DFT results

Compound; Symmetry; System; Method; Remark; Result
KBaP; F-43m; -; HSE; doubtful: two programs disagree under PBEsol; real part of the complex refractive index at 193 nm 1.255
CoFe4B3; I4/mcm; u: 7.1, double counting: fixed, bands: r2scan, kelvin: 600; r2SCAN+DMFT at 600 K with U = 7.1 eV and a fixed double counting; -; proportion of states on the magnetic ions at the poorer edge of the DMFT band gap, defined as 0 if the gap is absent or set by a broad band 0.00 %
CoFe3P4; Pm; -; r²SCAN; -; formation enthalpy -0.46 eV atom⁻¹
Ca2Ru7O18; P-1; -; r2SCAN shifted to the HSE06 gap; -; "RI (long-wavelength limit) 3.71; clamped-ion dielectric permittivity ε(∞) 13.7; real part of the complex refractive index at 589 nm 3.98; optical anisotropy Δn in the long-wavelength limit 0.383; birefringence value (Δn) at λ = 589 nm 1.951; energy at which direct absorption first reaches 1 per micrometre 1.21 eV"
Sb2Se2S; R3m; -; r2SCAN + spin-orbit coupling; The undoped crystal's own electrons and holes change the coefficient by 10 μV/K or more up to 10¹⁸ per cm³ at 600 K and up to 10¹⁹ at 900 K, and the second set's often at heavier doping and lower temperature too. Those values hang on the gap, and on giving electrons and holes the same relaxation time. r2SCAN usually makes a gap too narrow. HSE06 gives these bands a gap of 0.55 eV; "a-axis Seebeck coefficient α_a (undoped, T = 600 K) -95 μV K⁻¹; a-axis Seebeck coefficient α_a (undoped, T = 900 K) -61 μV K⁻¹; thermoelectric power of the undoped crystal parallel to the c axis at 600 K 387 μV K⁻¹; thermoelectric power of the undoped crystal parallel to the c axis at 900 K 347 μV K⁻¹"
Rb2SrCd2O4; C2/m; -; GGA-PBEsol; -; incompressibility 47 GPa
ZnS; F-43m; diffusion of interstitial In, zinc-blende, 3+ charge state; HSE; In r2SCAN a form with the displaced host atom further from the guest, or the host further rearranged, lies up to 0.3 eV below the lowest compact form; migration energy (E_m) for three-dimensional transport 1.60 eV
TlZnSb; Pnma; -; r2SCAN+rVV10 shifted to the HSE06 gap; -; "n_a(589 nm) 6.03; refractive index along the b axis at 589 nm 5.58; refractive index n in the crystallographic c direction at λ = 589 nm 6.37"
amorphous InGeAsTe (atomic ratio In:Ge:As:Te = 8:9:10:73); -; -; r2SCAN+rVV10; "a learned potential made the glass; its conductivities tend to be high"; "Cahill-Watson-Pohl minimum thermal conductivity at T = 300 K 0.23 W/m-K; Cahill-Pohl minimum thermal conductivity at high temperature 0.23 W/m-K; longitudinal acoustic velocity 2.16 km/s; shear wave velocity 1.14 km/s"
Pd3Zn6Ir2Ru; Cmmm; -; GGA-PBEsol; -; V/N 13.5 Å^3/atom
Ag2TeS3; Cc; -; r²SCAN; signs depend on the cell's orientation; "d31 coefficient -0.1 pC/N; d32 coefficient 3.1 pC/N; d33 coefficient 18.0 pC/N; d35 coefficient -27.6 pC/N"
Cu2AgSbS4; I-42m; at a temperature of 300 K; r²SCAN; -; "lattice thermal conductivity κ_L in the a direction 1.7 W/m-K; lattice thermal conductivity along [010] 1.7 W/m-K; lattice thermal conductivity along the c axis 1.3 W/m-K"
In3Ni4Y2; P-3m1; using the Y2Pd4In3 cell parameters; r2SCAN+rVV10; -; electronic density of states near the Fermi level (within about 0.2 eV) 0.675 states/eV per atom
BiP3O9; P2_1/c; -; r²SCAN; -; "electron mass parallel to the a-axis 0.95 mₑ; electron effective mass along [010] 4.1 mₑ; effective electron mass along c* 9.5 mₑ"
Lu3Al5O12; Ia-3d; Cl on O's site, in the growth that favours it most; r2SCAN with HSE06 band edges; -; defect formation energy at mid-gap 1.81 eV
AuHfLaAs3; P2_1/m; -; r²SCAN; -; "Drude plasma energy ħΩ_p 2.64 eV; root-mean-square Fermi velocity 4.44 ×10⁵ m/s; product of electrical resistivity ρ and carrier mean free path λ 32.2 ×10⁻¹⁶ Ω m²; ħω_p,min 2.08 eV; maximum plasma frequency 3.43 eV; ρ × λ (best axis) 18.8 ×10⁻¹⁶ Ω m²"